formula	space group	functional	result
Ga$_{2}$PdPtTi$_{2}$	#187	WC	unit cell volume 89.93 Å³; number of formula units Z 1
PtFe$_{4}$Ti$_{5}$	#123	r²SCAN	unit cell volume 139.5 Å³; number of formula units Z 1
Mg$_{4}$Te$_{3}$O	#215	r2SCANh	unit cell volume 208.7 Å³; number of formula units Z 1; volume per atom 26.08 Å³
Al$_{6}$TaTi	#123	PBE	volume of the unit cell 127.5 Å³; number of formula units Z 1; volume per atom 15.94 Å³